Sn2Te3 (space group Pnma) | r2SCAN+rVV10 | band centre from the valence band top (filled shells, Te 5p) -3.11 eV
Ba3Mn2ScO9 (space group P-3m1) | r2SCAN+U | volume 12.8 Å³/atom
CrNi3Ir (space group P2_1/m) | DFT (r2SCAN) | states at the Fermi level 1.11 per eV per atom
Pt3AlO2 (space group P-3m1) | DFT (r2SCAN) (remark: the magnetic order is undecided) | largest atomic moment 0.18 μB | magnetisation 0.03 T | size of the spin polarisation at Fermi level 9 % | lead of parallel spins over the best other order 0.0 meV per magnetic atom